Simulation summary

lanthanum scandium gallium nitride LaSc5GaN7 (Cm) by PET-OMat-S+D3(BJ) (machine-learned potential) -> unit cell volume 338.8 Å³, number of atoms in the cell 28
Ca-Hf-Pd compound CaHf5Pd (P2/m) by r2SCAN -> unit cell volume 626.4 Å³, number of atoms in the cell 28
lithium vanadium molybdenum chloride LiVMoCl6 (P312) by r²SCAN+U+rVV10 -> unit cell volume 198.0 Å³, number of formula units Z 1
mercury zinc tin antimonide HgZnSn2Sb4 (Ama2) by r2SCAN -> unit cell volume 1068 Å³, number of formula units Z 4, volume per atom 33.37 Å³
cadmium tin oxide CdSnO3 (C2/m) by revPBE -> unit cell volume 301.2 Å³, number of formula units Z 4
magnesium chromium oxide Mg2CrO5 (C2/m) by r2SCAN -> unit cell volume 426.9 Å³, number of atoms in the cell 32, volume per atom 13.34 Å³
Bi2Ir2O7 (Fd-3m) by r2SCAN -> unit cell volume 1112 Å³, number of formula units Z 8
half-Heusler ZnLiAs (F-43m) by PBEsol -> unit cell volume 202.8 Å³, number of formula units Z 4
silver gadolinium oxide AgGdO2 (R-3m) by r2SCAN -> unit cell volume (hexagonal axes, Z = 3) 206.6 Å³
GeSb2SeTe3 (R3m) by rev-vdW-DF2 -> unit cell volume (hexagonal axes) 627.9 Å³, number of formula units Z 3, volume per atom 29.90 Å³
rocksalt PbSe by r2SCAN -> unit cell volume (8 atoms) 235.8 Å³, volume per atom 29.47 Å³
Pb2RuSnO6 (P4/mmm) by PBE -> unit cell volume 133.6 Å³, number of formula units Z 1